We ran DFT (PBEsol) on Hf3MoGa2 in P2/m and found that its conventional cell volume is 106.2 Å³ and its number of formula units Z is 1.

We ran PET-OMAD-S (machine-learned potential) on Zr2N2O in Cc and found that its conventional cell volume (20 atoms) is 252.1 Å³.

We ran PET-MAD-S 1.6 (machine-learned potential) on NbVSi2 in Pmmm and found that its conventional cell volume (Z = 1) is 57.67 Å³.

We ran DFT (r2SCAN) on EuC2 in I4/mmm and found that its conventional cell volume is 100.2 Å³, its number of atoms in the cell is 6 and its volume per atom is 16.71 Å³.

When alpha-LiAlO2 in R-3m is calculated with vdW-DF-cx, the conventional cell volume (hexagonal axes) is 99.42 Å³ and the number of atoms in the cell is 12.

We ran PBE+D3(BJ) on BeBrCl in Pbam and found that its conventional cell volume (Z = 4) is 294.5 Å³ and its volume per atom is 24.54 Å³.

We ran DFT (r2SCAN) on CaIrBO5 in C2/c and found that its conventional cell volume (Z = 4) is 333.4 Å³ and its volume per atom is 10.42 Å³.

We ran DFT (r2SCAN) on NaTaO2(TeO3) in C2/m and found that its conventional cell volume is 497.3 Å³ and its number of atoms in the cell is 32.

We ran r²SCAN+rVV10 on GdCu3O3 in P2/c and found that its conventional cell volume is 996.8 Å³ and its number of formula units Z is 10.

We ran DFT (PBEsol) on BaCa3Te4 in P4/mmm and found that its conventional cell volume is 273.7 Å³ and its number of formula units Z is 1.

We ran r²SCAN+U+rVV10 on V2OCl4 in Pnna and found that its conventional cell volume is 578.2 Å³, its number of atoms in the cell is 28 and its volume per atom is 20.65 Å³.

We ran hybrid DFT (HSE06) on AgCdGaTe3 in Cc and found that its conventional cell volume is 777.2 Å³ and its number of atoms in the cell is 24.

When AgCu2HfSe4 in I-42m is calculated with DFT (r2SCAN), the conventional cell volume is 381.8 Å³, the number of atoms in the cell is 16 and the volume per atom is 23.86 Å³.

We ran PBE0-1/3 on Zn2STe in P3m1 and found that its conventional cell volume is 193.3 Å³ and its number of formula units Z is 2.

We ran DFT (r2SCAN) on Tb2O2Se in P-3m1 and found that its conventional cell volume is 87.55 Å³ and its number of atoms in the cell is 5.

When BaSrTi2O6 in Fm-3m is calculated with DFT (r2SCAN), the conventional cell volume is 494.0 Å³ and the number of atoms in the cell is 40.